Task: estimate the DFT (r2SCAN) result for xenotime-type DyAsO4.
Answer: 2p-projected electron count per O site in the occupied bands 4.9 and mean energy of the filled oxygen 2p states measured from the valence band edge -1.97 eV

Q: What does DFT (r2SCAN) give for LaRhSn2 (Cmcm)?
A: The 5d-projected electron count per La site in the occupied bands is 2.1, the La 5d-band center vs. EF (occupied states) is -2.12 eV, the 4f-projected electron count per La site in the occupied bands is 0.2, the La 4f-band center vs. EF (occupied states) is -1.50 eV, the 4d-projected electron count per Rh site in the occupied bands is 8.5 and the Rh 4d-band center vs. EF (occupied states) is -2.43 eV.

Task: estimate the DFT (r2SCAN) result for Ca2NiPt4Sn3 (P-4m2).
Answer: 3d-projected electron count per Ni site in the occupied bands 8.9, Ni 3d-band center vs. EF (occupied states) -1.13 eV, 5d-projected electron count per Pt site in the occupied bands 9.1, Pt 5d-band center vs. EF (occupied states) -3.66 eV, 5s-projected electron count per Sn site in the occupied bands 1.5 and Sn 5s-band center vs. EF (occupied states) -8.13 eV

Task: estimate the DFT (r2SCAN) result for LaNi3CuZn (P2/m).
Answer: 5d-projected electron count per La site in the occupied bands 2.6, La 5d-band center vs. EF (occupied states) -2.88 eV, 4f-projected electron count per La site in the occupied bands 0.2, La 4f-band center vs. EF (occupied states) -1.92 eV, 3d-projected electron count per Ni site in the occupied bands 8.9 and Ni 3d-band center vs. EF (occupied states) -1.75 eV

Task: estimate the r²SCAN+U result for Tutton's salt Rb2Cr(SO4)2·6H2O.
Answer: 4p-projected electron count per Rb site in the occupied bands 6.0, mean energy of the filled rubidium 4p states measured from the valence band edge -11.36 eV, 3d-projected electron count per Cr site in the occupied bands 4.4, mean energy of the filled chromium 3d states measured from the valence band edge -1.83 eV, 1s-projected electron count per H site in the occupied bands 0.3 and mean energy of the filled hydrogen 1s states measured from the valence band edge -9.89 eV

Q: What does DFT (r2SCAN) give for TiV2Pd9 (P4/mmm)?
A: The 3d-projected electron count per Ti site in the occupied bands is 2.6, the Ti 3d-band center vs. EF (occupied states) is -2.70 eV, the 3d-projected electron count per V site in the occupied bands is 3.6, the V 3d-band center vs. EF (occupied states) is -2.03 eV, the 4d-projected electron count per Pd site in the occupied bands is 9.3 and the Pd 4d-band center vs. EF (occupied states) is -3.19 eV.

Task: estimate the DFT (r2SCAN) result for Pd13In5 (C2/m).
Answer: 4d-projected electron count per Pd site in the occupied bands 9.4, Pd 4d-band center vs. EF (occupied states) -2.64 eV, 5s-projected electron count per In site in the occupied bands 1.1, In 5s-band center vs. EF (occupied states) -6.16 eV, 5p-projected electron count per In site in the occupied bands 1.9 and In 5p-band center vs. EF (occupied states) -3.68 eV

Q: What does DFT (r2SCAN) give for SrLaAgZn (F-43m)?
A: The 3d-projected electron count per Zn site in the occupied bands is 10 and the Zn 3d-band center vs. EF (occupied states) is -7.18 eV.